LDA run on Pd₂Te (P6₃/mmc) finished: formation energy = -0.26 eV/atom
r²SCAN run on Zr₂TaFe₈Al (R3m) finished: formation energy = -0.17 eV/atom
HSE06 run on rock-salt CdS (Fm-3m) finished: formation energy = -0.64 eV/atom [experimental value: CdS (P63mc): formation enthalpy -161.9 kJ/mol (single crystal, 298 K)]
r²SCAN run on Ta₃Al (Pm3̄n) finished: formation energy = -0.15 eV/atom [experimental value: Ta3Al (phase not stated): formation enthalpy -37.2 kJ/mol (298 K, Knudsen effusion mass spectrometry)]
r²SCAN run on PaCo₂Ir (P4/mmm) finished: formation energy = -0.41 eV/atom
HSE06+D3 run on GaSiTe (R3̄m) finished: formation energy = -0.24 eV/atom
r2SCAN+rVV10 run on Cu₄CrSe₅ (R3̄m) finished: formation energy = -0.34 eV/atom
r²SCAN run on Zr₂Cr₃Ni (Cmcm) finished: formation energy = -0.02 eV/atom